First-principles data

[DFT-r2SCAN] Sr2ScUS6 (space group P2_1/c, monoclinic): density of states effective mass for electrons = 4.2 m0, effective density of states at the conduction band edge at 300 K = 2.1e+20 cm⁻³, ΔE to next CB (same spin) = 0.00 eV, hole DOS mass mdh = 28 m0, valence band effective density of states Nv at 300 K = 3.8e+21 cm⁻³, E(VB) − E(VB−1) in the spin channel of the valence-band maximum = 0.00 eV
[DFT-r2SCAN] Ba2GdO3Br (space group P4/nmm, tetragonal): density of states effective mass for electrons = 0.94 m0, effective density of states at the conduction band edge at 300 K = 2.3e+19 cm⁻³, ΔE to next CB (same spin) = 0.35 eV, hole effective mass mh* = 2.1 m0, hole DOS mass mdh = 4.3 m0, valence band effective density of states Nv at 300 K = 2.2e+20 cm⁻³
[r²SCAN+rVV10] C10H16B2Cl6P2 (space group Cmc21): density of states effective mass for electrons = 6.8 m0, effective density of states at the conduction band edge at 300 K = 4.4e+20 cm⁻³, energy of the next conduction band above the lowest one = 0.00 eV, hole effective mass mh* = 8.6 m0, hole DOS mass mdh = 7.7 m0, valence band effective density of states Nv at 300 K = 5.3e+20 cm⁻³
[r²SCAN+rVV10] C14H12F2N6O2S (space group P-1, triclinic): density of states effective mass for electrons = 5.5 m0, effective density of states at the conduction band edge at 300 K = 3.2e+20 cm⁻³, energy of the next conduction band above the lowest one = 0.15 eV, hole effective mass mh* = 14 m0, hole DOS mass mdh = 7.9 m0, valence band effective density of states Nv at 300 K = 5.6e+20 cm⁻³
[r²SCAN+rVV10] K3La2PrS6 (space group C2/m): density of states effective mass for electrons = 1.4 m0, effective density of states at the conduction band edge at 300 K = 4e+19 cm⁻³, energy of the next conduction band above the lowest one = 0.32 eV, hole effective mass mh* = 1.5 m0, hole DOS mass mdh = 2.4 m0, valence band effective density of states Nv at 300 K = 9.2e+19 cm⁻³
[DFT-r2SCAN] LiNpClF4 (space group C2/m, monoclinic): density of states effective mass for electrons = 9.6 m0, effective density of states at the conduction band edge at 300 K = 7.5e+20 cm⁻³, ΔE to next CB (same spin) = 0.17 eV, energy of the opposite-spin conduction band minimum above the CBM = 0.75 eV, hole effective mass mh* = 23 m0, hole DOS mass mdh = 12 m0
[DFT-r2SCAN] LiGeSbSe3 (space group P3m1, trigonal): density of states effective mass for electrons = 0.48 m0, effective density of states at the conduction band edge at 300 K = 8.3e+18 cm⁻³, energy of the next conduction band above the lowest one = 0.57 eV, hole effective mass mh* = 0.61 m0, hole DOS mass mdh = 1.5 m0, valence band effective density of states Nv at 300 K = 4.4e+19 cm⁻³
[DFT-r2SCAN] K3MgPu2O9 (space group P-3m1, trigonal): density of states effective mass for electrons = 3.5 m0, effective density of states at the conduction band edge at 300 K = 1.6e+20 cm⁻³, ΔE to next CB (same spin) = 0.16 eV, energy of the opposite-spin conduction band minimum above the CBM = 0.19 eV, hole effective mass mh* = 5.8 m0, hole DOS mass mdh = 3.1 m0
[r²SCAN+U+rVV10] RbCdCrBr6 (space group P312, trigonal): density of states effective mass for electrons = 7.9 m0, effective density of states at the conduction band edge at 300 K = 5.6e+20 cm⁻³, ΔE to next CB (same spin) = 0.02 eV, energy of the opposite-spin conduction band minimum above the CBM = 1.32 eV, hole effective mass mh* = 6.6 m0, hole DOS mass mdh = 18 m0
[r²SCAN+rVV10] C4H3N5 (space group P2_1/c, monoclinic): density of states effective mass for electrons = 12 m0, effective density of states at the conduction band edge at 300 K = 1.1e+21 cm⁻³, energy of the next conduction band above the lowest one = 0.00 eV, hole effective mass mh* = 15 m0, hole DOS mass mdh = 18 m0, valence band effective density of states Nv at 300 K = 1.9e+21 cm⁻³
[DFT-r2SCAN] Nb2FeRuSb2 (space group Pm, monoclinic): density of states effective mass for electrons = 0.67 m0, effective density of states at the conduction band edge at 300 K = 1.4e+19 cm⁻³, energy of the next conduction band above the lowest one = 0.00 eV, hole effective mass mh* = 0.94 m0, hole DOS mass mdh = 1.3 m0, valence band effective density of states Nv at 300 K = 3.6e+19 cm⁻³
[DFT-r2SCAN] CaNpVO6 (space group C2/c, monoclinic): density of states effective mass for electrons = 22 m0, effective density of states at the conduction band edge at 300 K = 2.6e+21 cm⁻³, ΔE to next CB (same spin) = 0.00 eV, hole DOS mass mdh = 24 m0, valence band effective density of states Nv at 300 K = 3e+21 cm⁻³, E(VB) − E(VB−1) in the spin channel of the valence-band maximum = 0.00 eV
[r²SCAN+rVV10] Sr5Te4S (space group I4/mmm): density of states effective mass for electrons = 0.60 m0, effective density of states at the conduction band edge at 300 K = 1.2e+19 cm⁻³, energy of the next conduction band above the lowest one = 0.06 eV, hole effective mass mh* = 0.66 m0, hole DOS mass mdh = 1.2 m0, valence band effective density of states Nv at 300 K = 3.3e+19 cm⁻³
[DFT-r2SCAN] EuGdV2O8 (space group I-4m2): density of states effective mass for electrons = 13 m0, effective density of states at the conduction band edge at 300 K = 1.2e+21 cm⁻³, ΔE to next CB (same spin) = 2.57 eV, energy of the opposite-spin conduction band minimum above the CBM = 0.03 eV, hole effective mass mh* = 14 m0, hole DOS mass mdh = 16 m0
[DFT-r2SCAN] Ba3PoO6 (space group P2_1/c, monoclinic): density of states effective mass for electrons = 0.73 m0, effective density of states at the conduction band edge at 300 K = 1.6e+19 cm⁻³, energy of the next conduction band above the lowest one = 0.18 eV, hole effective mass mh* = 5.5 m0, hole DOS mass mdh = 9.6 m0, valence band effective density of states Nv at 300 K = 7.5e+20 cm⁻³
[r²SCAN+rVV10] Cs2RbTbCl6 (space group P2_1/c, monoclinic): density of states effective mass for electrons = 3.1 m0, effective density of states at the conduction band edge at 300 K = 1.3e+20 cm⁻³, energy of the next conduction band above the lowest one = 0.00 eV, hole effective mass mh* = 18 m0, hole DOS mass mdh = 15 m0, valence band effective density of states Nv at 300 K = 1.5e+21 cm⁻³
[DFT-r2SCAN] Cs(H3PO4)(H2PO4) (space group P2_1/c, monoclinic): density of states effective mass for electrons = 0.51 m0, effective density of states at the conduction band edge at 300 K = 9e+18 cm⁻³, energy of the next conduction band above the lowest one = 1.18 eV, hole effective mass mh* = 30 m0, hole DOS mass mdh = 18 m0, valence band effective density of states Nv at 300 K = 1.9e+21 cm⁻³
[DFT-r2SCAN] K2In2SnO6 (space group C2/m, monoclinic): density of states effective mass for electrons = 0.36 m0, effective density of states at the conduction band edge at 300 K = 5.5e+18 cm⁻³, energy of the next conduction band above the lowest one = 3.53 eV, hole effective mass mh* = 3.8 m0, hole DOS mass mdh = 7.8 m0, valence band effective density of states Nv at 300 K = 5.5e+20 cm⁻³
[r²SCAN+rVV10] C18H15FN2O2 (space group P-1, triclinic): density of states effective mass for electrons = 6.2 m0, effective density of states at the conduction band edge at 300 K = 3.9e+20 cm⁻³, energy of the next conduction band above the lowest one = 0.21 eV, hole effective mass mh* = 5.7 m0, hole DOS mass mdh = 5.1 m0, valence band effective density of states Nv at 300 K = 2.9e+20 cm⁻³
[r²SCAN+rVV10] In5AlCl8 (space group F-43m): density of states effective mass for electrons = 3.2 m0, effective density of states at the conduction band edge at 300 K = 1.4e+20 cm⁻³, energy of the next conduction band above the lowest one = 0.00 eV, hole effective mass mh* = 3.4 m0, hole DOS mass mdh = 7.8 m0, valence band effective density of states Nv at 300 K = 5.4e+20 cm⁻³
[DFT-r2SCAN] PbCeTeO6 (space group P-31c, trigonal): density of states effective mass for electrons = 34 m0, effective density of states at the conduction band edge at 300 K = 5.1e+21 cm⁻³, energy of the next conduction band above the lowest one = 0.00 eV, hole effective mass mh* = 0.84 m0, hole DOS mass mdh = 0.81 m0, valence band effective density of states Nv at 300 K = 1.8e+19 cm⁻³
[DFT-r2SCAN] KAl9O14 (space group P2_1/c, monoclinic): density of states effective mass for electrons = 0.43 m0, effective density of states at the conduction band edge at 300 K = 7.2e+18 cm⁻³, energy of the next conduction band above the lowest one = 2.17 eV, hole effective mass mh* = 5.6 m0, hole DOS mass mdh = 7.1 m0, valence band effective density of states Nv at 300 K = 4.7e+20 cm⁻³
[r²SCAN+rVV10] Rb5GdO4 (space group Pmmn, orthorhombic): density of states effective mass for electrons = 0.35 m0, effective density of states at the conduction band edge at 300 K = 5.2e+18 cm⁻³, ΔE to next CB (same spin) = 1.49 eV, energy of the opposite-spin conduction band minimum above the CBM = 0.03 eV, hole effective mass mh* = 5.0 m0, hole DOS mass mdh = 5.7 m0
[r²SCAN+rVV10] C4H4ClN3 (space group P21/c): density of states effective mass for electrons = 11 m0, effective density of states at the conduction band edge at 300 K = 8.6e+20 cm⁻³, energy of the next conduction band above the lowest one = 0.00 eV, hole effective mass mh* = 11 m0, hole DOS mass mdh = 12 m0, valence band effective density of states Nv at 300 K = 1.1e+21 cm⁻³
[r²SCAN+U+rVV10] Na2MnCl6 (space group R-3, rhombohedral): density of states effective mass for electrons = 2.5 m0, effective density of states at the conduction band edge at 300 K = 1e+20 cm⁻³, ΔE to next CB (same spin) = 0.27 eV, energy of the opposite-spin conduction band minimum above the CBM = 1.88 eV, hole effective mass mh* = 1.7 m0, hole DOS mass mdh = 1.1 m0
[DFT-r2SCAN] Mn4Te3Se (space group P-6m2, hexagonal): density of states effective mass for electrons = 3.7 m0, effective density of states at the conduction band edge at 300 K = 1.8e+20 cm⁻³, ΔE to next CB (same spin) = 0.03 eV, hole effective mass mh* = 0.31 m0, hole DOS mass mdh = 0.69 m0, valence band effective density of states Nv at 300 K = 1.4e+19 cm⁻³